1. tetragonal Ru2Co2Ni (No. 107): PBEsol+DMFT electronic heat capacity coefficient γ 30.210 mJ/(mol K²)
2. tetragonal VCuAl (No. 129): PBEsol+DMFT electronic heat capacity coefficient γ 4.890 mJ/(mol K²)
3. tetragonal Ru4CoAl5 (No. 123): PBEsol+DMFT electronic heat capacity coefficient γ 20.12 mJ/(mol K²)
4. RuAg (Pmma): PBEsol+DMFT electronic heat capacity coefficient γ 6.156 mJ/(mol K²)
5. tetragonal Nb2MoZn (No. 123), -2.25% uniaxial strain along [110]: PBEsol+DMFT electronic heat capacity coefficient γ 4.748 mJ/(mol K²)
6. Ir5Co (P4/mmm): PBEsol+DMFT electronic heat capacity coefficient γ 27.012 mJ/(mol K²)
7. trigonal TaVN (11-20) (No. 156), 4.5 Å film: PBEsol+DMFT electronic heat capacity coefficient γ 4.770 mJ/(mol K²)
8. orthorhombic LaYMn2Fe2P4 (No. 21): PBEsol+DMFT electronic heat capacity coefficient γ 18.01 mJ/(mol K²)
9. Ru4Rh3 (P63/m), (0001) surface, 4.3 Å film: PBEsol+DMFT electronic heat capacity coefficient γ 31.906 mJ/(mol K²)
10. TiAlSi (P3212): PBEsol+DMFT electronic heat capacity coefficient γ 5.313 mJ/(mol K²)
11. orthorhombic Sc2NiAs (No. 38): PBEsol+DMFT electronic heat capacity coefficient γ 5.336 mJ/(mol K²)
12. NbW (Cmme): PBEsol+DMFT electronic heat capacity coefficient γ 3.056 mJ/(mol K²)